HgPuRuO6 (space group C2/c) by r2SCAN+U => Vzz(Ru) -2.19 ×10²¹ V/m², EFG asymmetry parameter η at the Ru site 0.28, size of the Ru NMR quadrupolar coupling CQ 24.4 MHz, position of the highest-frequency peak in the ruthenium NQR spectrum 7.20 MHz
Ag2CuGaS4 (space group I-4) by r2SCAN => avg. Bader vol. (Ag) 20.6 Å3, avg. Bader vol. (Cu) 13.1 Å3, avg. Bader vol. (Ga) 12.6 Å3, avg. Bader vol. (S) 24.5 Å3
Ag2ZnSiTe4 (space group I-42m) by r2SCAN+rVV10 => computed band gap 0.49 eV
Zr2Co2GeSb (space group I-42d) by WC => computed band gap 0.00 eV